Simulation summary

orthorhombic tantalum monoboride (TaB) in Cmcm / DFT (PBE) / magnetic moment per formula unit 0.00 μB
cubic hafnium dodecaboride (HfB$_{12}$) in Fm$\bar{3}$m / DFT (r2SCAN) / net magnetic moment per formula unit 0.00 μB
monoclinic Nb$_4$Ni$_5$Si$_3$ in P2$_1$/m / DFT (r2SCAN) / net magnetic moment 3.25 μB per formula unit
monoclinic Al$_2$Sn$_2$O$_5$ in P2/c / DFT (r2SCAN) / magnetic moment 0.00 μB per formula unit
rhombohedral DyAl$_3$C$_3$ in R3m / r2SCAN+rVV10 (remark: 4f moments left out) / magnetic moment 0.00 μB/formula unit
tetragonal FeCo$_4$ in I4/m / DFT-LDA / net magnetic moment 9.68 μB/formula unit
RuIrCo in P3m1 / PBEsol+SOC (remark: another spin order may be lower) / net magnetic moment 1.49 μB/formula unit
orthorhombic SrIn$_2$GeO$_6$ in Cmmm / DFT (r2SCAN) / net magnetic moment 0.00 μB per formula unit
FeTaSe3 in C2/m / r2SCAN+rVV10 / total magnetic moment 0.00 μB per formula unit
monoclinic Sr$_3$CaMn$_4$O$_{12}$ in C2 / PBE+U (remark: another spin order may be lower) / total magnetic moment 12.2 μB/formula unit
monoclinic Li$_2$MnBr$_5$ in Cm / vdW-DF-cx / total magnetic moment per formula unit 0.00 μB
monoclinic Zr$_4$CN$_3$ in C2/m / DFT (r2SCAN) / magnetic moment 0.00 μB/formula unit
SrTe2Br in Cmcm / r2SCAN+rVV10 / net magnetic moment per formula unit 0.00 μB
FeCoPt2 in P4/mmm / AM05+SOC / total spin moment 5.41 μB/formula unit
zircon-type terbium vanadate / DFT (r2SCAN) (remark: 4f moments left out) / magnetic moment 0.00 μB/formula unit
tetragonal CoNi$_2$Fe$_2$ in I4/mmm / DFT (PBE) (remark: another spin order may be lower) / net magnetic moment 8.43 μB/formula unit
cubic Nb$_3$W in Pm$\bar{3}$n / DFT (PBE) / magnetic moment 0.00 μB per formula unit
triclinic CuWO4 in P-1 / BEEF-vdW (remark: not the ground state) / net moment 1.00 μB per formula unit
orthorhombic BaSm$_2$ZnO$_5$ in Pnma / hybrid DFT (HSE06) (remark: 4f moments left out) / total spin moment 0.00 μB per formula unit
Ir2Co3Ag in Pmm2 / GAM (remark: another spin order may be lower) / magnetic moment 5.91 μB per formula unit
tetragonal Mo$_2$Fe$_2$IrPt$_2$ in I4/mmm / DFT (r2SCAN) (remark: the magnetic order is undecided) / total magnetic moment per formula unit 6.66 μB
RuCo2Al in Fm-3m / PBEsol+SOC / net moment 3.99 μB/formula unit
K2NaLuF6 in I4/m / hybrid DFT (HSE06) / total spin moment per formula unit 0.00 μB
hexagonal NdPtIn in P$\bar{6}$2m / SOGGA (remark: other calculations of this phase find no net moment) / magnetic moment 3.48 μB per formula unit